Y<sub>3</sub>CuSnS<sub>7</sub> [P6<sub>3</sub>] | r2SCAN (remark: signs depend on the cell's orientation) | piezoelectric strain coefficient (d14) -2.5 pC/N | piezoelectric strain coefficient (d15) -5.4 pC/N | piezoelectric strain coefficient (d31) -5.9 pC/N | piezoelectric strain coefficient (d33) 17.9 pC/N
K<sub>2</sub>LiBO<sub>3</sub> [C2] | r2SCAN (remark: signs depend on the cell's orientation) | piezoelectric strain coefficient (d34) -1.3 pC/N | piezoelectric strain coefficient (d36) -4.1 pC/N
AlTe [R3m] | r2SCAN+rVV10 and r2SCAN (remark: signs depend on the cell's orientation) | piezoelectric strain coefficient (d15) 1.2 pC/N | piezoelectric strain coefficient (d22) -1.7 pC/N | piezoelectric strain coefficient (d31) 0.0 pC/N | piezoelectric strain coefficient (d33) 0.9 pC/N
Cu<sub>3</sub>VTe<sub>2</sub>Se<sub>2</sub> [Cmm2] | r2SCAN (remark: signs depend on the cell's orientation) | piezoelectric strain coefficient (d15) 7.4 pC/N | piezoelectric strain coefficient (d24) -8.2 pC/N | piezoelectric strain coefficient (d31) 1.2 pC/N | piezoelectric strain coefficient (d32) -3.6 pC/N | piezoelectric strain coefficient (d33) 0.7 pC/N
lithium formate monohydrate (CH<sub>3</sub>LiO<sub>3</sub>) | r2SCAN+rVV10 and r2SCAN (remark: signs depend on the cell's orientation) | piezoelectric strain coefficient (d15) -2.6 pC/N | piezoelectric strain coefficient (d24) 15.2 pC/N | piezoelectric strain coefficient (d31) 6.1 pC/N | piezoelectric strain coefficient (d32) 2.2 pC/N | piezoelectric strain coefficient (d33) -8.7 pC/N
CuAlTeS [Cc] | r2SCAN (remark: signs depend on the cell's orientation) | piezoelectric strain coefficient (d11) -2.0 pC/N | piezoelectric strain coefficient (d12) -0.1 pC/N | piezoelectric strain coefficient (d13) 1.4 pC/N | piezoelectric strain coefficient (d15) -0.8 pC/N | piezoelectric strain coefficient (d24) 1.0 pC/N | piezoelectric strain coefficient (d26) -0.3 pC/N
CuFeAlO<sub>4</sub> [P2<sub>1</sub>] | r2SCAN+U and HSE06 (remark: signs depend on the cell's orientation) | piezoelectric strain coefficient (d14) -1.1 pC/N | piezoelectric strain coefficient (d16) 0.0 pC/N | piezoelectric strain coefficient (d21) 0.1 pC/N | piezoelectric strain coefficient (d22) 0.4 pC/N | piezoelectric strain coefficient (d23) -0.8 pC/N | piezoelectric strain coefficient (d25) -1.5 pC/N
RuSeS [Pmn2<sub>1</sub>] | r2SCAN (remark: signs depend on the cell's orientation) | piezoelectric strain coefficient (d15) 0.7 pC/N | piezoelectric strain coefficient (d24) 0.5 pC/N | piezoelectric strain coefficient (d31) -0.3 pC/N | piezoelectric strain coefficient (d32) 0.4 pC/N | piezoelectric strain coefficient (d33) -0.6 pC/N
CoAl<sub>2</sub>Cr<sub>3</sub>S<sub>8</sub> [R3m] | r2SCAN and HSE06 (remark: signs depend on the cell's orientation) | piezoelectric strain coefficient (d15) 7.5 pC/N | piezoelectric strain coefficient (d22) 0.4 pC/N | piezoelectric strain coefficient (d31) -0.1 pC/N | piezoelectric strain coefficient (d33) -1.0 pC/N
MnCrV4O12 [P1] | PBEsol+U (remark: signs depend on the cell's orientation) | piezoelectric strain coefficient (d11) 2.2 pC/N | piezoelectric strain coefficient (d12) 3.3 pC/N | piezoelectric strain coefficient (d13) -4.9 pC/N | piezoelectric strain coefficient (d14) -1.4 pC/N | piezoelectric strain coefficient (d15) 8.5 pC/N | piezoelectric strain coefficient (d16) -14.8 pC/N
Cd3Te2Se [Cc] | r2SCAN+rVV10 and r2SCAN (remark: signs depend on the cell's orientation) | piezoelectric strain coefficient (d11) 2.6 pC/N | piezoelectric strain coefficient (d12) -2.6 pC/N | piezoelectric strain coefficient (d13) -0.1 pC/N | piezoelectric strain coefficient (d15) 3.4 pC/N | piezoelectric strain coefficient (d24) 4.2 pC/N | piezoelectric strain coefficient (d26) -5.0 pC/N
SrNiTeO<sub>6</sub> [P312] | r2SCAN+U (remark: signs depend on the cell's orientation) | piezoelectric strain coefficient (d14) -4.4 pC/N | piezoelectric strain coefficient (d22) -3.1 pC/N
BiTeO4 [C2] | r2SCAN (remark: signs depend on the cell's orientation) | piezoelectric strain coefficient (d14) 37.7 pC/N | piezoelectric strain coefficient (d16) -93.2 pC/N | piezoelectric strain coefficient (d21) -3.9 pC/N | piezoelectric strain coefficient (d22) -11.8 pC/N | piezoelectric strain coefficient (d23) 1.5 pC/N | piezoelectric strain coefficient (d25) -7.3 pC/N
ordered CuIn<sub>0.5</sub>Ga<sub>0.5</sub>S<sub>2</sub> [I-42m] | r2SCAN (remark: signs depend on the cell's orientation) | piezoelectric strain coefficient (d14) -5.4 pC/N | piezoelectric strain coefficient (d36) -2.3 pC/N
Sr2YAlTe5 [Cmc21] | r2SCAN+rVV10 and r2SCAN (remark: signs depend on the cell's orientation) | piezoelectric strain coefficient (d15) 2.8 pC/N | piezoelectric strain coefficient (d24) 0.8 pC/N | piezoelectric strain coefficient (d31) 1.3 pC/N | piezoelectric strain coefficient (d32) 7.3 pC/N | piezoelectric strain coefficient (d33) -5.3 pC/N
ordered CdTe<sub>0.75</sub>Se<sub>0.25</sub> [R3m] | r2SCAN+rVV10 and r2SCAN (remark: signs depend on the cell's orientation) | piezoelectric strain coefficient (d15) 3.6 pC/N | piezoelectric strain coefficient (d22) -2.0 pC/N | piezoelectric strain coefficient (d31) 1.5 pC/N | piezoelectric strain coefficient (d33) -3.6 pC/N
BeHgTe₂ [Pna2₁, No. 33] | r2SCAN+rVV10 and r2SCAN (remark: signs depend on the cell's orientation) | piezoelectric strain coefficient (d15) 3.5 pC/N | piezoelectric strain coefficient (d24) 4.4 pC/N | piezoelectric strain coefficient (d31) 0.7 pC/N | piezoelectric strain coefficient (d32) 0.4 pC/N | piezoelectric strain coefficient (d33) -0.2 pC/N
SrZrSi<sub>3</sub>O<sub>9</sub> [P-6c2] | r2SCAN (remark: signs depend on the cell's orientation) | piezoelectric strain coefficient (d22) 0.8 pC/N
SrCa(O2)2 [C2] | r2SCAN (remark: signs depend on the cell's orientation) | piezoelectric strain coefficient (d14) -0.2 pC/N | piezoelectric strain coefficient (d16) -1.8 pC/N | piezoelectric strain coefficient (d21) -0.4 pC/N | piezoelectric strain coefficient (d22) -0.5 pC/N | piezoelectric strain coefficient (d23) 0.0 pC/N | piezoelectric strain coefficient (d25) -0.2 pC/N
Nb<sub>3</sub>Sb(PO<sub>4</sub>)<sub>6</sub> [R3] | r2SCAN (remark: signs depend on the cell's orientation) | piezoelectric strain coefficient (d11) 4.0 pC/N | piezoelectric strain coefficient (d14) 2.5 pC/N | piezoelectric strain coefficient (d15) 3.2 pC/N | piezoelectric strain coefficient (d22) -8.0 pC/N | piezoelectric strain coefficient (d31) -2.0 pC/N | piezoelectric strain coefficient (d33) 2.4 pC/N
magnesium orthotellurate [R3] | r2SCAN (remark: signs depend on the cell's orientation) | piezoelectric strain coefficient (d11) 1.2 pC/N | piezoelectric strain coefficient (d14) -1.1 pC/N | piezoelectric strain coefficient (d15) 2.6 pC/N | piezoelectric strain coefficient (d22) 0.7 pC/N | piezoelectric strain coefficient (d31) -0.5 pC/N | piezoelectric strain coefficient (d33) 2.0 pC/N